Hg·NH3 (Aem2); r2SCAN+rVV10; light transmittance τv of a 10 nm layer 35 %; energy width ΔE of the hyperbolic window 0.76 eV; average imaginary part of the interband relative permittivity (800–2500 nm) 3.0
Ti8TaSi15O47N (P1); DFT (PBEsol); formation energy per atom -2.87 eV atom⁻¹
Ti6Co2Zn (Immm); r2SCAN meta-GGA; density of states at the Fermi level 0.83 per eV per atom
magnesium germanium arsenide (I-42d), Al_Ge, at the allowed chemical potentials that minimize its formation energy; r2SCAN with HSE06 band edges; energy of defect formation with the Fermi level at the gap centre 0.28 eV
K2SiN2 (Ibam); r2SCAN meta-GGA; nearest-neighbour bond length d(Si–N) 1.78 Å; nearest-neighbour bond length d(K–N) 2.80 Å
FrH4I3 (C2/m); r2SCAN+rVV10; E_hull 32 meV atom⁻¹; density ρ 3.98 g cm⁻³; heat of formation with spin-orbit effects included -0.426 eV atom⁻¹
PdSnSe (P213); r2SCAN meta-GGA; calculated electronic band gap Eg with SOC included 0.00 eV
AgMnSe2 (P3m1); r2SCAN + spin-orbit coupling; spin part of the magnetisation 0.54 T
zinc-blende GaAs (F-43m), Cu on Ga's site next to Ga on As's site; r2SCAN meta-GGA (remark: Cu_Ga–Ga_As(+2) can rearrange into a lower defect; Cu_Ga–Ga_As can rearrange into a lower defect); metastable (2+/+) defect level above the top of the valence band 0.19 eV
EuYb2SbBr3 (P4/mmm); r2SCAN+rVV10; formation energy per atom -1.85 eV atom⁻¹
Cu2CdGeTeS3 (Cm); r2SCAN + spin-orbit coupling (remark: The undoped crystal's own electrons and holes change the coefficient by 10 μV/K or more up to 10¹⁸ per cm³ at 600 K and up to 10¹⁹ at 900 K, and the second set's often at heavier doping and lower temperature too. Those values, of which some even have their sign reversed, hang on the gap, and on giving electrons and holes the same relaxation time. r2SCAN usually makes a gap too narrow. HSE06 gives these bands a gap of 1.17 eV); intrinsic thermopower along the most conductive direction at 300 K -256 μV/K; intrinsic thermopower along the most conductive direction at 600 K -125 μV/K; intrinsic thermopower along the most conductive direction at 900 K -83 μV/K; intrinsic Seebeck coefficient along the second most conductive axis at 300 K -677 μV/K; intrinsic Seebeck coefficient along the second most conductive axis at 600 K -342 μV/K; intrinsic Seebeck coefficient along the second most conductive axis at 900 K -237 μV/K
TiSnO4 (Cm), evaluated at temperature T = 300 K; r2SCAN meta-GGA; cutoff frequency for 50% of the phonon heat transport in 100 nm grains 98 cm^-1; cutoff frequency for 90% of the phonon heat transport in 100 nm grains 239 cm^-1
chalcopyrite copper gallium telluride (I-42d); HSE06 + spin-orbit coupling; σ/τ (undoped, 600 K) 3.5e-05 ×10¹⁸ per Ω m s; σ/τ (undoped, 900 K) 0.0037 ×10¹⁸ per Ω m s
HfZr2Ru3 (P4/mmm); r2SCAN meta-GGA; lowest optical phonon frequency at Γ (imaginary shown as negative) 80.15 cm^-1
Ag6SnSb (Pmm2); r2SCAN meta-GGA; reflectance at 450 nm 63 %; reflectance at 550 nm 65 %; reflectance at 633 nm 64 %; reflectance at 650 nm 63 %
SnGeO4 (I41md), F_O, at (0, 0.19, 0.73) on the 8b Wyckoff position; HSE06 hybrid DFT; (+/0) defect level above the top of the valence band 3.04 eV; (+/0) defect level below the bottom of the conduction band 0.01 eV
CsNaMnCl4Br2 (I-4m2); r2SCAN meta-GGA (remark: doubtful); hole effective mass (harmonic mean over directions) 1.336 m_e
Mg5S3SeTe (R3m); r2SCAN meta-GGA; volume 25.4 Å3/atom
Fm-3m Rh(100) on C2/m Ni3Sn4(100); r2SCAN+rVV10; work of separation 3.90 J m⁻²; shortest distance across the interface 2.50 Å; work function of the film minus that of the substrate 0.703 eV
copper chromium selenophosphate (C2); r2SCAN+rVV10; formation energy per atom -0.34 eV atom⁻¹
BaSr3O4 (Pm-3m); HSE06 hybrid DFT; calculated Eg 3.94 eV
C18H15Cl2N3O2 (P-1); r2SCAN+rVV10; energy separation ΔE to the next valence band 0.00 eV
C30H36Cl4Mn2N6 (P-1); r2SCAN+rVV10; spontaneous magnetization 0.15 T
Ti5Si3O (P63/mcm); r2SCAN meta-GGA; perceptual lightness L* 77; CIELAB red-green coordinate a* -1; CIELAB b* 3; CIELAB chroma 4
In6TeO12 (R-3), H_i, at the allowed chemical potentials that minimize its formation energy; r2SCAN with HSE06 band edges; E_f(q = +1, EF = E_VBM) -1.83 eV; E_f(q = 0, EF = E_VBM) 1.02 eV
V3AsO8 (P-421m); r2SCAN+U; volume 9.7 Å3/atom
NaSi3BO8 (P-1); rVV10; formation energy per atom -2.73 eV atom⁻¹
Ni2Al9 (P21/c); r2SCAN meta-GGA; density of states at the Fermi level 0.34 per eV per atom
Rb2CuZn3F12 (P21/m); r2SCAN meta-GGA; mean net atomic charge of Rb from Bader analysis 0.94 e; mean net atomic charge of Cu from Bader analysis 1.76 e; mean net atomic charge of Zn from Bader analysis 1.62 e; mean net atomic charge of F from Bader analysis -0.71 e
CePt5Sb (P-1); r2SCAN meta-GGA; 5s-projected electron count per Sb site in the occupied bands 1.6; centroid of the occupied Sb 5s PDOS (EF = 0) -10.35 eV; 5p-projected electron count per Sb site in the occupied bands 3.1; centroid of the occupied Sb 5p PDOS (EF = 0) -4.75 eV
Zr2S3 (C2/m); r2SCAN meta-GGA; nearest-neighbour bond length d(Zr–S) 2.53 Å
Sr4AgZn (P4/mmm); r2SCAN meta-GGA; density of states at the Fermi level 0.93 per eV per atom